DFT results

| Formula | Space group | Case | Functional | Remark | Result |
|---|---|---|---|---|---|
| orthorhombic CuLi7 | Fmmm | lattice parameters set to Au7Cu values | HSE06 | - | theoretical band gap 0.0 eV |
| orthorhombic TlCs3As2 | Ibam | - | r2SCAN+rVV10 | - | energy above hull 30 meV/atom; cohesive energy 2.30 eV/atom; density 5.18 g/cm³; formation energy with spin-orbit coupling -0.498 eV/atom |
| trigonal CuGeSbTe | P3m1 | - | r2SCAN+rVV10 | - | formation energy 0.0 eV per atom |
| orthorhombic GeF2 | P2_12_12_1 | conduction-band electrons | HSE06 + spin-orbit coupling | - | highest power factor over relaxation time (with a coefficient of at least 100 microvolt per K, 300 K) 8.3 ×10¹⁰ W/(m K² s) |
| monoclinic Zr4HfO | C2/c | - | r2SCAN | - | states at the Fermi level per eV per atom of its element (Hf 5d) 0.54; states at the Fermi level per eV per atom of its element (Zr 4d) 0.52; states at the Fermi level per eV per atom of its element (O 2p) 0.024 |
| Hf2Pt2ZnHg | C2/m | +1.6% biaxial strain in the (001) plane | HSE06 | - | volume 18 Å³ per atom |
| tetragonal zirconium trialuminide (001)/cubic silver bromide (100) interface | - | - | r2SCAN+rVV10 | this method failed a lab check: work of separation | work of separation 1.51 J/m² |
| triclinic C11H12ClO4P | P-1 | - | r2SCAN+rVV10 | - | mean Bader basin volume (C) 10.0 Å³; mean Bader basin volume (H) 6.3 Å³; mean Bader basin volume (P) 3.8 Å³; mean Bader basin volume (O) 15.6 Å³; mean Bader basin volume (Cl) 29.6 Å³ |
| orthorhombic HfS3 | Cmcm | positive charge carriers (holes) | r2SCAN + spin-orbit coupling | The undoped crystal's own electrons and holes change the coefficient by 10 μV/K or more up to 10¹⁸ per cm³ at 900 K, and the second set's often at heavier doping and lower temperature too. Those values hang on the gap, and on giving electrons and holes the same relaxation time. r2SCAN usually makes a gap too narrow. HSE06 gives these bands a gap of 1.79 eV | highest power factor over relaxation time (with a coefficient of at least 100 microvolt per K, 300 K) 5.6 ×10¹⁰ W/(m K² s) |
| monoclinic Zn5MgSSe5 | Pm | - | r2SCAN | - | lowest optical phonon at the zone centre (negative if imaginary) 49.50 cm⁻¹; mean electronic relative permittivity 5.854; long-wavelength refractive index (mean over directions) 2.420 |
| orthorhombic PtNiCrV | Pmmm | - | r2SCAN | - | formation energy -0.3 eV per atom |
| monoclinic Fe2SrGe2 | C2/m | - | r2SCAN | - | elastic constant (C44) 43.3 GPa; elastic constant (C55) 54.6 GPa; elastic constant (C66) 59.7 GPa; elastic constant (C15) -26.3 GPa; elastic constant (C25) 7.4 GPa; elastic constant (C35) 10.0 GPa |
| monoclinic Ga3AsTeSe2 | Cm | - | r2SCAN+rVV10 | - | electron effective mass 0.12 electron masses |
| tetragonal Zn3Y2Ca | P4/mmm | - | r2SCAN | - | states at the Fermi level 0.70 per eV per atom |
| trigonal SnNb2S3Se3 | P3m1 | - | HSE06+D3(BJ) | - | theoretical band gap 0.0 eV |
| monoclinic Sn6SSeTe4 | Cm | - | HSE06 | - | formation energy -0.3 eV per atom |
| GaCl2Br | C2/m | at 6 GPa | HSE06+D3 | - | theoretical smallest direct gap 5.139 eV |
| hexagonal Al2AuAgO4 | P-6m2 | under 10 GPa | PBEsol+D3(BJ) | - | theoretical smallest direct gap 1.714 eV |
| hexagonal cobalt(10-10)/thortveitite-type lutetium pyrosilicate (110) interface | - | - | r2SCAN+rVV10 | this method failed a lab check: work of separation | work of separation 1.13 J/m² |
| monoclinic Cs2SiS3 | C2/m | uniaxial strain ε = +3% along [100] | PBEsol | - | hole mass (harmonic mean over directions) 1.912 m_e; energy relative to the unstrained cell 1.935 meV/atom; uniaxial stress, positive in tension 0.667 GPa |
| LiBeH3 | P-1 | - | r2SCAN shifted to the HSE06 gap | - | refractive index at long wavelengths 1.74; electronic permittivity 3.02; refractive index at 589 nm 1.77; birefringence at long wavelengths 0.031; birefringence at 589 nm 0.035; Abbe number 32 |
| lanthanum-oxygen glass (40 at.% La and 60 at.% O) | - | point defect N_O | HSE06 | this method missed its lab check; a learned potential made the glass | standard deviation over sites of the vertical level above valence band (charge 0 to +1) 0.22 eV; standard deviation over sites of the vertical level above valence band (charge 0 to -1) 0.31 eV; standard deviation over sites of the vertical level above valence band (charge -1 to 0) 0.25 eV |
| monoclinic ZrHfS6 | Pm | - | HSE06 | - | theoretical band gap 2.0 eV |
| trigonal VHf2S5Te | P3m1 | - | r2SCAN | - | density of states within about 0.2 eV of the Fermi level 0.334 states/eV per atom; spin polarisation near the Fermi level 79.20 %; largest spin moment on one atom 1.423 μB |